Computed values

Formula & Space group & Case & Theory & Calculated bandgap energy [eV] \\
\hline
Cu$_{2}$Pt$_{3}$ & No. 166 & at 10 GPa & HISS & 0.00 \\
Hg$_{2}$Mg$_{2}$Se$_{3}$Te & No. 160 & lattice parameters set to Cd$_{2}$Hg$_{2}$Se$_{3}$Te values & N12-SX & 0.75 \\
Mn$_{2}$MoSi & No. 12 & - & BEEF-vdW & 0.00 \\
SrB2PbS6 & R-3 & - & LAK & 0.76 \\
Ni$_{3}$Cs$_{2}$S$_{4}$ & No. 194 & - & hybrid DFT (HSE06) & 2.38 \\
Mo$_{2}$MgCaN$_{6}$ & No. 1 & (010) plane strained biaxially by -2% & HSE06@PBE & 1.06 \\
Zr$_{2}$CeGeO$_{8}$ & No. 121 & - & DFT (r2SCAN) & 2.09 \\
Rb3Na3CaBr8 & R-3m & - & hybrid DFT (HSE06) & 5.50 \\
Ga$_{2}$RuLa$_{8}$ & No. 12 & - & DFT (r2SCAN) & 0.00 \\
RuAmSr$_{2}$O$_{6}$ & No. 14 & - & DFT (r2SCAN) & 0.00 \\
AuScBaSe$_{3}$ & No. 11 & (010) surface, d$_{slab}$ = 6.1 Å & hybrid DFT (HSE06) & 1.84 \\
ZnSr$_{2}$BN$_{3}$ & No. 123 & - & hybrid DFT (HSE06) & 0.00 \\
Rh$_{4}$La$_{2}$Sb$_{3}$ & No. 64 & - & DFT (r2SCAN) & 0.00 \\
WMoO6 & R3 & - & hybrid DFT (HSE06) & 3.56 \\
NICl & P-1 & - & TASK & 2.03 \\
Tl4AgNp3S8 & R-3m & - & hybrid DFT (HSE06) & 0.86 \\